DFT results

trigonal Hg₃Cd₂ZnTe₆ (P3m1) by DFT (PBEsol) (remark: without LO-TO splitting) -> highest phonon wavenumber at q = 0 (without LO–TO splitting) 176 cm-1